Q: What does r2SCAN give for Y4Ni3Rh [Pmm2]?
A: The formation enthalpy is -0.49 eV per atom.